First-principles data

Calculations on Hf4Ni3Rh [Pmm2] with DFT-r2SCAN yield an energy above the convex hull of 21 meV per atom, a cohesive energy of 6.20 eV atom⁻¹, a total density of states (TDOS) at E_F of 0.65 per eV per atom, a band value of the electronic specific heat coefficient of 12.24 mJ/(mol K²), a density ρ of 12.51 g/cm³ and a ΔH_f (incl. SOC) of -0.599 eV atom⁻¹.
With PBEsol+DMFT, we obtain for TaNbAsP [Pmm2] a Sommerfeld coefficient γ of 0.492 mJ/(mol K²).
With DFT-r2SCAN, we obtain for ZrGa [Cmcm] an energy above the convex hull of 0.0 meV per atom, a cohesive energy of 4.99 eV atom⁻¹, a total density of states (TDOS) at E_F of 0.54 per eV per atom, a band value of the electronic specific heat coefficient of 2.54 mJ/(mol K²) and a density ρ of 6.95 g/cm³.
With DFT-r2SCAN, we obtain for Ti3Ni4Bi4 [I-42m] a heat capacity C_v at 50 K of 77 J/(mol K), a heat capacity C_v at 100 K of 169 J/(mol K), a heat capacity C_v at 200 K of 239 J/(mol K), a heat capacity C_v at 298 K of 257 J/(mol K), a heat capacity C_v at 600 K of 270 J/(mol K) and a heat capacity C_v at 1000 K of 273 J/(mol K).
With PBEsol+DMFT, we obtain for WTiSiGe3 [C2] a Sommerfeld coefficient γ of 5.304 mJ/(mol K²).
Calculations on La6AuGe2 [Immm] with DFT-r2SCAN yield an energy above the convex hull of 90 meV per atom, a cohesive energy of 4.50 eV atom⁻¹, a total density of states (TDOS) at E_F of 0.94 per eV per atom, a band value of the electronic specific heat coefficient of 19.80 mJ/(mol K²), a density ρ of 6.98 g/cm³ and a ΔH_f (incl. SOC) of -0.638 eV atom⁻¹.
Calculations on NbZn [P4/mmm] with PET-MAD, harmonic, at constant volume, on a structure that the potential relaxed and DFT didn't yield a lattice specific heat C_v at 298 K (harmonic phonons, ML potential) of 47.2 J/(mol K).
With r2SCAN+rVV10, we obtain for zirconium monobromide (ZrBr) [R-3m] an energy above the convex hull of 0.0 meV per atom, a cohesive energy of 4.91 eV atom⁻¹, a total density of states (TDOS) at E_F of 0.16 per eV per atom, a band value of the electronic specific heat coefficient of 0.74 mJ/(mol K²) and a density ρ of 5.66 g/cm³.
Calculations on MoTi2Al [Fm-3m] with PBEsol+DMFT yield a Sommerfeld coefficient γ of 8.628 mJ/(mol K²).
With PBEsol+DMFT, we obtain for dinickel boride (Ni2B) [I4/mcm] a Sommerfeld coefficient γ of 5.571 mJ/(mol K²).
Calculations on Ti4N3 [I4/mmm] with DFT-r2SCAN yield an energy above the convex hull of 42 meV per atom, a cohesive energy of 6.46 eV atom⁻¹, a total density of states (TDOS) at E_F of 0.52 per eV per atom, a band value of the electronic specific heat coefficient of 8.61 mJ/(mol K²) and a density ρ of 5.15 g/cm³.
With PBEsol+DMFT, we obtain for the (10-10) surface plane of NbAu2 [P6/mmm] (4.0 Å film) a Sommerfeld coefficient γ of 10.176 mJ/(mol K²).